First-principles data

| formula | symmetry | theory | result | measured |
|---|---|---|---|---|
| rock-salt CaS | - | r2SCAN | energy above hull 0.0 meV/atom; cohesive energy 4.98 eV/atom; density 2.59 g/cm³ | cohesive energy = 224.1 kcal/mol, density = 2.58 g/cm³ (oldhamite, 298 K) |
| triclinic Cu2MnAsO6 | P1 | r2SCAN+U | energy above hull 100 meV/atom; density 5.92 g/cm³ | - |
| Rb2CuNiO4 | Fdd2 | r2SCAN+U | energy above hull 105 meV/atom; density 3.51 g/cm³ | - |
| trigonal KMgInBr6 | P-31c | r2SCAN+rVV10 | energy above hull 15 meV/atom; cohesive energy 3.04 eV/atom; density 3.77 g/cm³ | - |
| Na3ReCl7 | Cm | r2SCAN+rVV10 | energy above hull 79 meV/atom; cohesive energy 3.41 eV/atom; density 2.77 g/cm³; formation energy with spin-orbit coupling -1.532 eV/atom | - |
| tetragonal Tl2TcBr2Cl4 | I4/mmm | r2SCAN+rVV10 | energy above hull 2 meV/atom; cohesive energy 3.27 eV/atom; density 5.53 g/cm³; formation energy with spin-orbit coupling -1.051 eV/atom | - |
| rhombohedral Ce3CmZr4O14 | R-3m | r2SCAN+U | energy above hull 0.0 meV/atom; density 6.74 g/cm³; net moment 10 μB per formula unit | - |
| triclinic Li2SrPaBr8 | P-1 | r2SCAN+rVV10 | energy above hull 52 meV/atom; cohesive energy 3.84 eV/atom; density 4.16 g/cm³; formation energy with spin-orbit coupling -1.841 eV/atom | - |
| monoclinic Nb15MoO40F | C2 | r2SCAN | energy above hull 16 meV/atom; cohesive energy 6.64 eV/atom; density 4.49 g/cm³ | density = 4.48 g/cm³ (directly measured) |
| monoclinic Cs2GeO2S | C2/m | r2SCAN+rVV10 | energy above hull 32 meV/atom; cohesive energy 4.08 eV/atom; density 4.18 g/cm³ | - |
| Ga2SbTe4 | P4/nnc | r2SCAN+rVV10 | energy above hull 3 meV/atom; cohesive energy 3.00 eV/atom; density 5.68 g/cm³; formation energy with spin-orbit coupling -0.294 eV/atom | - |
| tetragonal EuBi3V4O16 | P-4m2 | r2SCAN | energy above hull 5 meV/atom; cohesive energy 5.38 eV/atom; density 6.03 g/cm³; formation energy with spin-orbit coupling -2.260 eV/atom | - |
| triclinic C10H8ClN3O2 | P-1 | r2SCAN+rVV10 | energy above hull 376 meV/atom; cohesive energy 4.97 eV/atom; density 1.55 g/cm³ | - |
| orthorhombic Sr5As2OSe | Cmc2_1 | r2SCAN+rVV10 | energy above hull 86 meV/atom; cohesive energy 4.29 eV/atom; density 4.44 g/cm³ | - |
| tetragonal CsLiZnTe2 | I-4m2 | r2SCAN+rVV10 | energy above hull 0.0 meV/atom; cohesive energy 2.87 eV/atom; density 4.98 g/cm³; formation energy with spin-orbit coupling -1.043 eV/atom | - |
| triclinic C21H17ClFN3O2 | P1 | r2SCAN+rVV10 | energy above hull 278 meV/atom; cohesive energy 5.11 eV/atom; density 1.49 g/cm³ | - |